First-principles data

Nb2W3Mo6 (space group C2/m)
functional: PET-OMAD-S (machine-learned potential)
conventional cell volume (22 atoms): 347.3 Å³